DFT results

PdAgSnSb (space group P3m1) by PET-MAD-S 1.6 (machine-learned potential) → cell volume V 88.76 Å³, number of formula units Z 1
Sc3ZnC (space group #221) by LDA → cell volume V (5 atoms) 85.99 Å³